We ran r²SCAN+D3(BJ) on PdPtSTe [R3m, #160] and found that its unit cell volume (hexagonal axes, 12 atoms) is 237.4 Å³.
When Nb2Co5NiAl4 [I4/mmm, #139] is calculated with PET-OMat-S (machine-learned potential), the unit cell volume is 300.9 Å³ and the number of formula units Z is 2.
When zinc arsenide [P42/nmc, #137] is calculated with r²SCAN0, the unit cell volume (40 atoms) is 811.6 Å³.
We ran GGA-PBEsol on Cd2Zn4STe4Se [Cm, #8] and found that its unit cell volume (24 atoms) is 657.7 Å³ and its volume per atom is 27.40 Å³.
We ran PET-MAD-S 1.6 (machine-learned potential) on ordered Hf0.25Zr0.75C [P4/mmm, #123] and found that its unit cell volume is 104.0 Å³ and its number of atoms in the cell is 8.
When Ti2N2O [Cc, #9] is calculated with MACE-MPA-0 (machine-learned potential), the unit cell volume (20 atoms) is 213.1 Å³.
We ran GGA-PBE on TiWO5 [Amm2, #38] and found that its unit cell volume (Z = 2) is 186.0 Å³.
When ZrMoO4 [Cmmm, #65] is calculated with r²SCAN, the unit cell volume (Z = 2) is 146.1 Å³.
When Ru3Ir [P63/mmc] is calculated with r²SCAN, the unit cell volume is 109.2 Å³ and the number of atoms in the cell is 8.
We ran r²SCAN+rVV10 on Bi17Te2 [R-3m] and found that its unit cell volume (hexagonal axes) is 2005 Å³, its number of formula units Z is 3 and its volume per atom is 35.17 Å³.
When Pb6Te2SSe3 [Cm, #8] is calculated with GGA-PBE, the unit cell volume (Z = 2) is 783.8 Å³.
We ran PET-OMat-S (machine-learned potential) on MgInVCl6 [P312] and found that its unit cell volume is 250.2 Å³, its number of atoms in the cell is 9 and its volume per atom is 27.80 Å³.
When As2Te2Se [R-3m, #166] is calculated with vdW-DF3-opt2, the unit cell volume (hexagonal axes, Z = 3) is 397.5 Å³ and the volume per atom is 26.50 Å³.
We ran GGA-PBEsol on zinc-blende beryllium selenide [F-43m, #216] and found that its unit cell volume is 134.9 Å³ and its number of atoms in the cell is 8.
We ran DFT-LDA on ScBAs2 [P3m1, #156] and found that its unit cell volume is 69.22 Å³ and its number of formula units Z is 1.
We ran r²SCAN on Ti5MnCo6 [Immm, #71] and found that its unit cell volume is 314.2 Å³ and its number of formula units Z is 2.
When Ti3Sn [Cmcm, #63] is calculated with r²SCAN, the unit cell volume (Z = 4) is 288.8 Å³ and the volume per atom is 18.05 Å³.
We ran MACE-MPA-0 (machine-learned potential) on K2MgO2 [Immm, #71] and found that its unit cell volume is 186.8 Å³ and its number of atoms in the cell is 10.
When La2HfN2Te2 [P-6m2] is calculated with MACE-MPA-0 (machine-learned potential), the unit cell volume is 162.8 Å³ and the number of formula units Z is 1.
We ran r²SCAN on Ni5In2Sn [Cmmm, #65] and found that its unit cell volume is 223.7 Å³ and its number of formula units Z is 2.
We ran DFT-LDA on C1b NiMnSb and found that its unit cell volume is 191.6 Å³, its number of formula units Z is 4 and its volume per atom is 15.97 Å³.
We ran GGA-PBEsol on FeNi3B4 [Pm, #6] and found that its unit cell volume is 62.25 Å³ and its number of atoms in the cell is 8.
When TlPtBiO6 [P312, #149] is calculated with MACE-MPA-0 (machine-learned potential), the unit cell volume is 126.2 Å³ and the number of formula units Z is 1.
We ran r²SCAN0 on cubic strontium fluoride and found that its unit cell volume (12 atoms) is 191.8 Å³.
When LuCoC [P42/mmc, #131] is calculated with GGA-PBEsol, the unit cell volume (6 atoms) is 82.22 Å³.
When TaMn2Ga [P4/mmm] is calculated with GGA-PBEsol, the unit cell volume (Z = 1) is 52.20 Å³.
When iron diantimonide [Pnnm, #58] is calculated with r²SCAN, the unit cell volume (6 atoms) is 126.6 Å³ and the volume per atom is 21.10 Å³.
When BaSrOSe [P4/mmm, #123] is calculated with GGA-PBE, the unit cell volume is 110.2 Å³ and the number of formula units Z is 1.
When La2Os2Be2I [I4/mmm] is calculated with r²SCAN+rVV10, the unit cell volume (14 atoms) is 316.7 Å³.
When Ag7CuAu [Cm] is calculated with HSE, the unit cell volume is 307.7 Å³ and the number of atoms in the cell is 18.
We ran r²SCAN on Zn3Sn [P-1, #2] and found that its unit cell volume is 146.4 Å³ and its number of atoms in the cell is 8.
We ran GGA-PBEsol on CsLaNi4As4 [C2/m] and found that its unit cell volume (Z = 2) is 378.8 Å³.